DFT results

MS-PBEl run on TiNbMoGa in Cmm2 finished: density of states within about 0.4 eV of the Fermi level = 0.507 states/eV per atom